Compound  Symmetry  Functional  Remark  Result
Eu$_2$Zn$_4$Si$_3$Ge  No. 38  HSE  another spin order may be lower  net magnetic moment 14.00 μB/formula unit
Eu$_3$Bi$_2$  No. 164  PBEsol+U  another spin order may be lower  magnetic moment 21.01 μB/formula unit
SrS$_3$  No. 41  r2SCAN+rVV10  -  net magnetisation 0.00 μB per formula unit
Co$_3$Pt$_4$Ni  No. 139  AM05  -  magnetic moment per formula unit 7.91 μB
LiGaGe$_2$Te$_6$  No. 9  HSEsol  -  total spin moment 0.00 μB/formula unit
Ba2LaFe2O6F  P4/nmm  r2SCAN+U  -  net moment per formula unit 0.00 μB
BaPuCl$_6$  No. 148  r2SCAN+rVV10  -  net magnetic moment 4.0 μB per formula unit
delafossite CuInO$_2$  No. 166  r²SCAN  -  magnetic moment 0.00 μB per formula unit